{"formula": "W2Ta3Ni", "sg": "P4/mmm", "xc": "EAM (force field)", "unit cell volume [Å³]": 96.78, "number of formula units Z": 1}
{"formula": "YScN2", "sg": "P-4m2", "xc": "PET-OMat-S+D3(BJ) (machine-learned potential)", "unit cell volume (Z = 1) [Å³]": 64.27}
{"formula": "MgZn4O5", "sg": "C2/m", "xc": "MACE-MPA-0 (machine-learned potential)", "unit cell volume [Å³]": 201.6, "number of formula units Z": 2}
{"formula": "AlSnF5", "sg": "Immm", "xc": "r2SCAN", "unit cell volume [Å³]": 207.6, "number of formula units Z": 2}